Calculated properties

Crystal & Space group & Functional & Direction-averaged linear CTE at 300 K (r2SCAN+rVV10) [ppm/°C] & r2SCAN average linear TEC in the range 300–1000 K [ppm/°C] & r2SCAN-calculated mean Grüneisen constant at 300 K & (∂P/∂T)_V at 300 K (r2SCAN) [MPa/K] \\
\hline
rhombohedral Ni$_2$TeS$_3$ & R$\bar{3}$m & r2SCAN+rVV10, quasi-harmonic to first order & 4.1 & 4.4 & 0.35 & 0.72 \\